Computed values

Compound & Symmetry & Theory & Remark & Result \\
\hline
CaLa3Co & C2/m & r²SCAN & - & μ_0M_s 0.013 T; spin polarization of the density of states at the Fermi level -24 % \\
Mg30FeVO32 & P4/mmm & r²SCAN+U & - & μ_0M_s 0.14 T \\
manganese(IV) carbonate & P21/c & r²SCAN+U & - & μ_0M_s 0.39 T \\
NaLiPaBr6 & P-31c & r²SCAN+rVV10 & - & μ_0M_s 0.043 T \\
Cr2PaTiO8 & I-4m2 & r²SCAN+U & - & μ_0M_s 0.41 T \\
Lu2Ni3B6 & Cmmm & r²SCAN & - & μ_0M_s 0.046 T; spin polarization of the density of states at the Fermi level 10 % \\
La4MgCo & C2/c & r²SCAN & - & μ_0M_s 0.035 T; spin polarization of the density of states at the Fermi level 10 % \\
Rh4PdPt5 & P4/mmm & r²SCAN & - & μ_0M_s 0.074 T; spin polarization of the density of states at the Fermi level -1 % \\
Ba3Sr2Mg3 & Immm & r²SCAN & - & μ_0M_s 0.005 T; spin polarization of the density of states at the Fermi level 13 % \\
NaTl2MoF6 & Fm-3m & r²SCAN+U & the magnetic order is undecided & μ_0M_s 0.22 T; energy advantage of parallel spin alignment over the best alternative arrangement 0.0 meV per magnetic atom \\
Cu8Zn7Mo12O48 & P1 & r²SCAN+U & - & μ_0M_s 0.018 T; spin polarization of the density of states at the Fermi level -11 % \\
Ni3Pt2 & Pm & r²SCAN & - & μ_0M_s 0.59 T; spin polarization of the density of states at the Fermi level -55 % \\
CrRh3Ir2 & P21/m & r²SCAN & - & μ_0M_s 0.14 T; spin polarization of the density of states at the Fermi level 13 % \\
La4Co3MnO12 & P-1 & r²SCAN & - & μ_0M_s 0.51 T; spin polarization of the density of states at the Fermi level -100 % \\
Am2Ta2O7 & Fd-3m & r²SCAN & - & μ_0M_s 1.09 T; spin polarization of the density of states at the Fermi level 99 % \\
Ag3P2S8 & P-3m1 & r²SCAN+rVV10 & - & μ_0M_s 0.10 T; spin polarization of the density of states at the Fermi level -9 % \\
Sc2ZrPt & Cmcm & r²SCAN & - & μ_0M_s 0.064 T; spin polarization of the density of states at the Fermi level 8 % \\
Na4Ce2Br9 & P-3c1 & r²SCAN+U & - & μ_0M_s 0.071 T \\
Zr3AuZn3 & Imm2 & r²SCAN & - & μ_0M_s 0.13 T; spin polarization of the density of states at the Fermi level -11 % \\
CuCoCrO4 & P4122 & r²SCAN+U & - & μ_0M_s 0.65 T \\
Li4Mn3NbS8 & R-3m & r²SCAN & - & μ_0M_s 0.60 T; spin polarization of the density of states at the Fermi level 100 % \\
Cr2Ni9Sb & P4/mmm & r²SCAN & - & μ_0M_s 0.42 T; spin polarization of the density of states at the Fermi level 52 % \\
Cu3Mn3O8 & P43212 & r²SCAN+U & - & μ_0M_s 0.65 T \\
EuAu3(CN)6·3H2O & P63/mcm & r²SCAN+rVV10 & - & μ_0M_s 0.22 T; spin polarization of the density of states at the Fermi level 67 % \\
Co5GaB2 & Immm & r²SCAN & - & μ_0M_s 0.89 T; spin polarization of the density of states at the Fermi level -35 % \\
BaEu2ZnO5 & Pnma & r²SCAN & - & μ_0M_s 1.07 T \\
Al2VF9 & P-3m1 & r²SCAN+U & - & μ_0M_s 0.15 T \\
NiPdPtAu & P4mm & r²SCAN & - & μ_0M_s 0.32 T; spin polarization of the density of states at the Fermi level -55 % \\
LaCu3Ni4O12 & Im-3 & r²SCAN+U & - & μ_0M_s 0.24 T; spin polarization of the density of states at the Fermi level 100 % \\
YbCu3Fe4O12 & Im-3 & r²SCAN+U & - & μ_0M_s 0.058 T; spin polarization of the density of states at the Fermi level -59 % \\
LiUCl4 & I41/a & r²SCAN+U & - & μ_0M_s 0.24 T \\
TaV3Ga2C2 & P3m1 & r²SCAN & - & μ_0M_s 0.031 T; spin polarization of the density of states at the Fermi level -1 % \\